{"compound": "PbHgSSe", "space_group": "Pmm2, orthorhombic", "method": "DFT (PBE)", "volume of the conventional unit cell (4 atoms) [Å³]": 134.1}
{"compound": "AuMo2C", "space_group": "R3m, rhombohedral", "method": "HSE12s", "unit cell volume (hexagonal axes, Z = 3) [Å³]": 163.1}
{"compound": "Na3LiScNbN4", "space_group": "Pm", "method": "PET-OMat-S (machine-learned potential)", "unit cell volume (Z = 1) [Å³]": 162.5}
{"compound": "Cd2P3Cl", "space_group": "C2/c, monoclinic", "method": "HSE06 hybrid DFT", "cell volume V (24 atoms) [Å³]": 548.9}
{"compound": "Ga2Al2InP3As2", "space_group": "Cm, monoclinic", "method": "SevenNet-l3i5 (machine-learned potential)", "unit-cell volume [Å³]": 460.0, "number of atoms in the cell": 20}
{"compound": "Cu2Ag3Co2", "space_group": "C2/m, monoclinic", "method": "DFT (PBEsol)", "unit cell volume (14 atoms) [Å³]": 189.2}
{"compound": "Ba2V2O7", "space_group": "P-1", "method": "HSE06 hybrid DFT", "cell volume V [Å³]": 734.4, "number of atoms in the cell": 44}
{"compound": "Pt14PdGe", "space_group": "Cmmm, orthorhombic", "method": "r2SCAN meta-GGA", "cell volume (32 atoms) [Å³]": 493.1, "volume per atom [Å³]": 15.41}
{"compound": "Na2Cu2TeO6", "space_group": "C2/m", "method": "r2SCAN meta-GGA", "unit cell volume (22 atoms) [Å³]": 269.7, "volume per atom [Å³]": 12.26}
{"compound": "Ta2MgC", "space_group": "R-3m, rhombohedral", "method": "DFT (PBEsol)", "unit cell volume (hexagonal axes) [Å³]": 185.7, "number of atoms in the cell": 12}
{"compound": "Rb4B9S9", "space_group": "P-1", "method": "r2SCAN meta-GGA", "volume of the unit cell (44 atoms) [Å³]": 995.3}
{"compound": "InAgSr", "space_group": "Imm2, orthorhombic", "method": "N12", "cell volume V [Å³]": 324.3, "number of atoms in the cell": 12}
{"compound": "Ba6P2S3", "space_group": "P-3m1, trigonal", "method": "r2SCAN+rVV10", "unit cell volume [Å³]": 378.7, "number of formula units Z": 1}
{"compound": "PdCu2Cr", "space_group": "Fm-3m, cubic", "method": "PET-OMat-S (machine-learned potential)", "remark": "not the ground state", "cell volume V (16 atoms) [Å³]": 221.5, "volume per atom [Å³]": 13.84}
{"compound": "TiVMo", "space_group": "I4mm", "method": "DFT (PBE)", "unit-cell volume [Å³]": 91.86, "number of formula units Z": 2}
{"compound": "NbC", "space_group": "Immm", "method": "r2SCAN meta-GGA", "volume of the unit cell (Z = 2) [Å³]": 45.01}